Simulation summary

rock-salt CdTe in Fm-3m; PET-OMat-S (machine-learned potential); unit cell volume 230.9 Å³; number of formula units Z 4
MgNb₂Ir₃ in P4/mmm, tetragonal; r²SCAN; unit cell volume (6 atoms) 93.83 Å³; volume per atom 15.64 Å³
VCu3Ru5 in Imm2; GGA-PBEsol; unit cell volume 228.6 Å³; number of formula units Z 2
Ca₂B₈O₁₅ in P1̄, triclinic; r²SCAN; unit cell volume (Z = 2) 528.0 Å³
MgSi in Pnma; PET-MAD-S 1.6 (machine-learned potential); unit cell volume (Z = 4) 150.2 Å³; volume per atom 18.77 Å³
rhombohedral Y₂Ni₇; MACE-MPA-0 (machine-learned potential); unit cell volume (hexagonal axes) 769.5 Å³; number of atoms in the cell 54
Pt4Si3Ge in Pm; HISS+SOC; unit cell volume 120.3 Å³; number of formula units Z 1
Sc3VO in P4/mmm; r²SCAN; unit cell volume 87.85 Å³; number of atoms in the cell 5; volume per atom 17.57 Å³
Be₂CdZnSe₄ in I4̄2m, tetragonal; PET-OMat-S (machine-learned potential); unit cell volume 346.7 Å³; number of formula units Z 2
LuNbO4 in P-4m2; GGA-PBEsol; unit cell volume 66.18 Å³; number of formula units Z 1
Ni₄H₃ in Pm3̄m, cubic; GGA-PBE; unit cell volume (Z = 1) 49.77 Å³
Y₂In₃Si₂ in C2/m, monoclinic; r²SCAN; unit cell volume 312.3 Å³; number of atoms in the cell 14
NdN in Fm-3m; PET-OMat-S (machine-learned potential); unit cell volume 137.7 Å³; number of formula units Z 4
Sr3NpO6 in R-3; r²SCAN; unit cell volume (hexagonal axes, 60 atoms) 1040 Å³
FeSi₄O₄ in Cmmm, orthorhombic; rev-vdW-DF2; unit cell volume 211.9 Å³; number of atoms in the cell 18
Ca₂Ni₃Ru₃B₄ in P6/mmm, hexagonal; r²SCAN; unit cell volume (12 atoms) 145.2 Å³
CaMg₃ZnO₅ in R3m, rhombohedral; r2SCAN+rVV10; unit cell volume (hexagonal axes, 30 atoms) 304.2 Å³
ZrAuZn₂ in P4/mmm, tetragonal; LDA; unit cell volume 65.69 Å³; number of formula units Z 1; volume per atom 16.42 Å³
Ta₂Nb₂VN₅ in P6̄m2, hexagonal; GGA-PBEsol; unit cell volume (10 atoms) 102.3 Å³
zinc-blende ZnS in F4̄3m, cubic; Stillinger-Weber (force field); unit cell volume 158.0 Å³; number of atoms in the cell 8
KAlTiO4 in P63; r²SCAN; unit cell volume 228.9 Å³; number of atoms in the cell 14
AgCu₄Al₃ in P3m1, trigonal; r²SCAN; unit cell volume (Z = 1) 110.0 Å³
PrIrH₆ in R3̄m, rhombohedral; r²SCAN; unit cell volume (hexagonal axes) 220.1 Å³; number of atoms in the cell 24; volume per atom 9.170 Å³
HfTaCN in P3m1, trigonal; PET-OMat-S (machine-learned potential); unit cell volume 47.27 Å³; number of atoms in the cell 4